DFT results

r²SCAN+U predicts that chromium fluoride (CrF2) (#229) has a unit cell volume of 466.0 Å³ and a number of formula units Z of 6. DFT (r2SCAN) predicts that nickel nitride (Ni3N) (#182) has a unit-cell volume of 77.10 Å³, a number of formula units Z of 2 and a volume per atom of 9.637 Å³. DFT-PBEsol predicts that Sn3Mg3Se5Te (#156) has a cell volume V of 383.8 Å³ and a number of atoms in the cell of 12. SCAN gives Hf12O23 (P1) a volume of the unit cell (Z = 1) of 496.6 Å³. DFT-PBEsol gives yttrium scandium aluminum nitride (YSc2AlN4) (#1) a unit cell volume (16 atoms) of 184.4 Å³. vdW-DF-cx predicts that MoF5 (C2/m) has a cell volume (Z = 8) of 751.2 Å³ and a volume per atom of 15.65 Å³. r²SCAN+SOC gives CaMgAuIn (C2/m) a conventional cell volume of 378.3 Å³ and a number of atoms in the cell of 16. LAK predicts that Mg2BeP2 (P-4m2) has a unit cell volume of 79.05 Å³ and a number of formula units Z of 1. DFT (r2SCAN) predicts that Zn5Ga12O2N14 (#6) has a conventional cell volume of 401.3 Å³, a number of atoms in the cell of 33 and a volume per atom of 12.16 Å³. hybrid DFT (HSE06) predicts that Hg3ZnS2Se2 (#35) has a cell volume V of 417.0 Å³, a number of atoms in the cell of 16 and a volume per atom of 26.06 Å³. DFT-PBEsol gives Ag4In intermetallic (#87) a volume of the unit cell of 175.1 Å³ and a number of atoms in the cell of 10. SevenNet-l3i5 (machine-learned potential) gives Rb2NaAgTiSe4 (C222) a cell volume V of 595.6 Å³ and a number of atoms in the cell of 18. DFT (r2SCAN) predicts that cobalt palladium germanide (CoPdGe) (#129) has a unit cell volume (6 atoms) of 81.34 Å³ and a volume per atom of 13.56 Å³. DFT (r2SCAN) predicts that lead hafnium oxide (PbHfO3) (#161) has a unit-cell volume (hexagonal axes, Z = 6) of 427.2 Å³. hybrid DFT (HSE06) predicts that vanadium aluminum oxide (VAlO2) (#166) (remark: doubtful: the cells may be in different spin or electronic states, so their differences needn't come from the stated change) has a volume of the conventional unit cell (hexagonal axes) of 123.5 Å³ and a number of formula units Z of 3. N12 gives magnesium lead tin telluride (MgPb3SnTe5) (#160) a volume of the unit cell (hexagonal axes) of 954.7 Å³ and a number of atoms in the cell of 30.